crystal & space group & system & theory & isomer shift against Ir metal (Ir) [mm/s] \\
\hline
Hf2IrGa2 & P4/mnc & 193Ir Mössbauer spectrum & r²SCAN & -0.15 \\